Calculated properties

mBEEF gives CaGePtSi2 (I4mm) a cell volume of 181.3 Å³ and a number of atoms in the cell of 10. PET-OMat (a learned potential that was trained on PBE), at its own relaxed structure and not DFT's gives D022 niobium trialuminide (I4/mmm) a cell volume of 128.2 Å³ and a number of atoms in the cell of 8. rev-vdW-DF2 gives GeSbTe2Zr2 (P-4m2) a cell volume (Z = 1) of 139.6 Å³. r2SCAN+rVV10 predicts that Pb5Se6 (C2/m) has a cell volume (Z = 2) of 645.5 Å³. DFT-PBEsol gives CdHgC4N4Se3S (P1) a cell volume of 321.8 Å³ and a number of atoms in the cell of 14. PET-OMat-S+D3(BJ) (machine-learned potential) predicts that BeHg4Se5 (I-4) has a cell volume of 525.1 Å³ and a number of atoms in the cell of 20. DFT-PBEsol predicts that SSeZn2 (P3m1) has a cell volume of 82.93 Å³ and a number of formula units Z of 1. DFT (LDA) gives AgCuInY (F-43m) a cell volume of 293.8 Å³, a number of atoms in the cell of 16 and a volume per atom of 18.36 Å³. MS-PBEl predicts that PdAuZn (I4mm) has a cell volume (Z = 2) of 89.94 Å³. DFT-PBEsol gives half-Heusler CoMnSb (F-43m) a cell volume of 193.9 Å³ and a number of atoms in the cell of 12. DFT-r2SCAN predicts that Nb2ZrC3 (P-3m1) has a cell volume (Z = 1) of 70.79 Å³. DFT-PBE predicts that Mn6N2PtTa (P4/mmm) (remark: doubtful) has a cell volume of 114.7 Å³ and a number of formula units Z of 1. PBE+D3(BJ) gives W2Ti2S3Se5 (Pm) a cell volume of 232.9 Å³ and a number of formula units Z of 1. MACE-MPA-0 (machine-learned potential) gives AuBaNaSeTe (P2) a cell volume (Z = 2) of 340.0 Å³. DFT-r2SCAN gives As2Sn (C2/m) a cell volume of 324.7 Å³ and a number of atoms in the cell of 12. DFT-r2SCAN gives Hf3TlC2 (P63/mmc) a cell volume (12 atoms) of 191.6 Å³. DFT-PBEsol predicts that HfO4W (P-421m) has a cell volume (12 atoms) of 142.1 Å³. vdW-DF3-opt2 predicts that rock-salt NaCl (Fm-3m) has a cell volume of 174.9 Å³ and a number of atoms in the cell of 8. optB86b-vdW predicts that BrNaO47Ru11 (P1) has a cell volume (60 atoms) of 948.0 Å³ and a volume per atom of 15.80 Å³. PET-OMAD-S (machine-learned potential) gives As4In6PSb (P3m1) a cell volume of 345.1 Å³ and a number of formula units Z of 1. DFT-PBEsol gives Fe2Ru4InGa (P4/mmm) a cell volume (8 atoms) of 109.5 Å³. DFT-r2SCAN gives hexagonal FH4N a cell volume of 120.3 Å³ and a number of atoms in the cell of 12. PET-OMAD-S (machine-learned potential) predicts that Ruddlesden-Popper barium orthostannate has a cell volume (Z = 2) of 227.9 Å³. DFT-r2SCAN predicts that Ge2MoN4 (P63/mmc) has a cell volume of 160.4 Å³ and a number of formula units Z of 2. HISS gives Nb3Pt2 (P63/mmc) a cell volume (Z = 2) of 189.8 Å³. PET-MAD-S 1.6+D3(BJ) (machine-learned potential) gives zincblende gallium(III) arsenide (F-43m) a cell volume of 179.6 Å³ and a number of atoms in the cell of 8. DFT-r2SCAN gives GeMgNi (Pnma) a cell volume of 179.4 Å³ and a number of formula units Z of 4. PET-OMAD-S (machine-learned potential) predicts that HfTiO4 (Pmc21) has a cell volume (12 atoms) of 219.4 Å³. SevenNet-l3i5 (machine-learned potential) gives VCo3N (Pm-3m) a cell volume (5 atoms) of 51.02 Å³. r2SCAN+U predicts that Li4MnO3 (P63/mmc) has a cell volume (16 atoms) of 151.8 Å³. DFT-r2SCAN predicts that CrLaOS2 (Pnma) has a cell volume of 353.6 Å³ and a number of atoms in the cell of 20. DFT-r2SCAN predicts that MoCr4Ru (F-43m) has a cell volume (24 atoms) of 300.0 Å³.